First-principles data

We ran r2SCAN with HSE06 band edges on a vacant P site in Ca5P8 in C2/m (lattice site 4i, frac. coords [0.45, 0, 0.34]) and found that its trap level Et − Ev (+/0) is 1.85 eV and its trap depth Ec − Et (+/0) is 0.03 eV.
When Ni5Pt6In in P2/m is calculated with r2SCAN + SOC, the anisotropy constant K is 2.31 MJ/m³, the anisotropy energy E_ani is 0.48 meV per magnetic atom, the μ₀H_K is 13 T, the magnetic hardness parameter is 3.88, the theoretical limit of the magnetic energy product (BH)_max is 38 kJ/m³ and the magnetization due to electron spin is 0.44 T.
We ran HSE06 on antisite Ca on the Sc sublattice in CaAgScS3 in P2_1/m and found that its trap level Et − Ev (0/-) is 0.02 eV and its trap depth Ec − Et (0/-) is 1.54 eV.
As measured, NaInO2 (R-3m) has a band gap of 3.9 eV (powder). When NaInO2 in R-3m is calculated with HSEsol, the theoretical minimum vertical gap between the valence and conduction bands is 3.74 eV.
When Pb3ZrTi2O9 in P4mm is calculated with MACE-MPA-0 (machine-learned potential), the minimum optical phonon frequency ω_min at the Γ point (imaginary modes negative) is 16.18 cm⁻¹.
We ran LDA on KAuS2O8 in P-1 (remark: doubtful) and found that its harmonic mean of the directional hole effective masses is 2.742 mₑ.
When TlGaPaCl6 in P-31c is calculated with r2SCAN+rVV10, the Vzz(Cl) is -3.46 ×10²¹ V/m², the asymmetry parameter η of the Cl EFG tensor is 0.44, the absolute value of eQV_zz/h at the chlorine nucleus is 6.83 MHz and the highest NQR transition frequency for Cl is 3.52 MHz.
We ran r2SCAN on K4BaSi3O9 in Ama2 (remark: signs depend on the cell's orientation) and found that its piezoelectric stress coefficient e15 is 0.10 C m⁻², its piezoelectric stress coefficient e24 is 0.17 C m⁻², its piezoelectric stress coefficient e31 is -0.01 C m⁻², its piezoelectric stress coefficient e32 is 0.21 C m⁻² and its piezoelectric stress coefficient e33 is -0.27 C m⁻².